formula, space group, functional, remark, total spin moment [μB per formula unit]
GaCo4La, Cmmm, r2SCAN, -, 0.00
PtNi2SrO6, C2, r2SCAN, -, 0.00
Cs2MnI6, Fm-3m, PBEsol+U+SOC, -, 3.49
Sr2HfZrO6, P21/c, r2SCAN, -, 0.00
Ru2Na5P2, I4/mmm, r2SCAN, -, 0.00
Cs4Mg3CoF12, R-3m, PBE+U, another spin order may be lower, 3.0
CoCrTa, Amm2, PBE, -, 0.00
Fe4RuTi3C2, P4/mbm, PBE, -, 0.00
Co4YLu, F-43m, PBE, -, 3.72
Li2MnF6, P-31m, r2SCAN, another spin order may be lower, 3.00
BaSiN2, I-42d, r2SCAN, -, 0.00
Zr5CuBi3, P63/mcm, r2SCAN, -, 0.00
AlRuReSi2, Cmcm, r2SCAN, -, 0.00
Cu3Fe2Ge, P6_3/mmc, PBEsol+SOC, another spin order may be lower, 5.01
BaMg15C8, F-43m, r2SCANh, -, 0.00
KNiPO4·3H2O, P3, r2SCAN+U+rVV10, -, 0.00